According to MS2, c-diindium trioxide has a unit cell volume of 1049 Å³, a number of formula units Z of 16 and a volume per atom of 13.11 Å³.

At the DFT-LDA level, Ni (nickel) (Fm-3m, cubic) shows a unit cell volume (4 atoms) of 40.32 Å³.

According to GGA-PBEsol, Be2As2O7 (P-1, triclinic) has a unit cell volume of 96.58 Å³ and a number of formula units Z of 1.

At the GGA-PBE level, Mg2CdO3 (I-4m2, tetragonal) shows a unit cell volume of 164.0 Å³ and a number of formula units Z of 2.

According to GGA-PBEsol, HgPb2S2Te (Cm, monoclinic) has a unit cell volume (Z = 2) of 340.1 Å³.

According to GGA-PBEsol, Pd2Si3Ge (Pn-3m, cubic) has a unit cell volume of 196.5 Å³ and a number of atoms in the cell of 12.

According to GGA-PBEsol, Al2H5F (C2, monoclinic) has a unit cell volume of 140.1 Å³ and a number of atoms in the cell of 16.

At the r2SCAN+SOC level, Cu3AgPd2 (P4/mmm, tetragonal) shows a unit cell volume of 81.41 Å³ and a number of atoms in the cell of 6.

According to PET-OMat-S (machine-learned potential), Lu4C3 (I-43d) has a unit cell volume (Z = 4) of 446.7 Å³.

According to GGA-PBE, Ag (metallic silver) (Fm-3m, cubic) has a unit cell volume of 71.28 Å³, a number of atoms in the cell of 4 and a volume per atom of 17.82 Å³.

According to rVV10, SnMo2S2Se4 (P3m1, trigonal) has a unit cell volume (Z = 1) of 202.7 Å³.

At the r²SCAN level, Pt3Pd3Co (R3m, rhombohedral) shows a unit cell volume (hexagonal axes, 21 atoms) of 306.9 Å³ and a volume per atom of 14.61 Å³.

At the r²SCAN level, TiFe2BiLa2Ca2RbO12 (P-1, triclinic) shows a unit cell volume (Z = 2) of 588.8 Å³ and a volume per atom of 14.02 Å³.

At the HSE level, GaAl2CuIr4 (Fmm2, orthorhombic) shows a unit cell volume of 425.5 Å³ and a number of atoms in the cell of 32.

At the GGA-PBEsol level, Al2Sc3InN6 (P3m1, trigonal) shows a unit cell volume (12 atoms) of 158.2 Å³.

At the EAM (force field) level, Ta2NiAl3 (P63/mmc) (remark: doubtful: it relaxed to a cell whose proportions differ from the given one's by over 8%) shows a unit cell volume (Z = 2) of 191.4 Å³.